| Formula | Symmetry | Theory | Result |
|---|---|---|---|
| CrPt₃Se₈ | C2/m | r2SCAN+rVV10 | unit cell volume (Z = 2) 498.9 Å³ |
| Ta₃Mo₃Pt₂ | R32 | PBEsol | unit cell volume (hexagonal axes, Z = 3) 385.8 Å³ |
| TaNbAs2P2 | P1 | SevenNet-0 (machine-learned potential) | unit cell volume 104.9 Å³; number of atoms in the cell 6 |
| SnSi₅C₄Ge₂ | P3m1 | PET-OMAD-S (machine-learned potential) | unit cell volume 171.0 Å³; number of formula units Z 1; volume per atom 14.25 Å³ |
| Li₂TaNbO₆ | R-3 | MACE-MPA-0 (machine-learned potential) | unit cell volume (hexagonal axes) 330.7 Å³; number of formula units Z 3; volume per atom 11.02 Å³ |
| CoCu | Pm-3m | SevenNet-0 (machine-learned potential) | unit cell volume (Z = 1) 22.94 Å³; volume per atom 11.47 Å³ |
| hcp Cu | - | WC | unit cell volume 23.04 Å³; number of atoms in the cell 2 |
| Be2Ge2AsP3 | C2 | r2SCAN | unit cell volume (16 atoms) 288.3 Å³ |
| LaPa3C4 | P4/mmm | r2SCAN+rVV10 | unit cell volume 137.0 Å³; number of atoms in the cell 8 |
| KPrO₂ | R-3m | r2SCAN | unit cell volume (hexagonal axes, 12 atoms) 218.0 Å³ |
| InGa₂As₃ | Cc | r2SCAN+rVV10 | unit cell volume 582.2 Å³; number of formula units Z 4 |
| Ru₅GeSi₄ | P4/mmm | PBEsol | unit cell volume 126.0 Å³; number of formula units Z 1 |
| HgCdS2 | Cm | PET-OMat-S+D3(BJ) (machine-learned potential) | unit cell volume 409.0 Å³; number of formula units Z 4 |
| AuCl₃ | P2₁/c | PET-MAD-S 1.6+D3(BJ) (machine-learned potential) | unit cell volume (Z = 4) 408.9 Å³; volume per atom 25.55 Å³ |
| HfTi₃CN₃ | R3m | r2SCAN | unit cell volume (hexagonal axes, Z = 3) 245.3 Å³; volume per atom 10.22 Å³ |
| La2PdCu | Amm2 | r2SCAN | unit cell volume (8 atoms) 204.1 Å³ |